Simulation summary

formula	space group	functional	remark	computed absorption threshold measured from the band-gap energy [eV]	photon energy hν at the 10 per micron onset of direct absorption [eV]	α at 589 nm (direct transitions only) [per μm]	limiting efficiency of a 0.5-micrometre-thick solar cell based on the direct absorption spectrum [%]
Mn2FeReO6	P21/c	r2SCAN+U shifted to the HSE06 gap	-	0.05	1.09	10	28.8
AtSSc	Pmmn, no. 59	r2SCAN+rVV10 shifted to the HSE06 gap	-	0.35	2.93	0.00	12.1
C15H15AsMoO3Si	P-1, no. 2	r2SCAN+rVV10 shifted to the HSE06 gap	-	0.00	3.15	0.00	7.2
Ba2TmCu3O6	P4/mmm	r2SCAN shifted to the HSE06 gap	4f levels left out	0.69	3.72	0.00	2.1